DFT results

| crystal | symmetry | functional | MLIP-relaxed volume [Å³ per atom] | MLFF-predicted E_form after MLFF relaxation [eV/atom] | ΔE_MLIP vs. competing phases (all phases MLIP-relaxed) [meV/atom] |
|---|---|---|---|---|---|
| Sc4B3Bi | P63/mmc, No. 194 | the learned potential PET-MAD, at its own relaxed structure and not DFT's | 17.62 | -0.164 | 611 |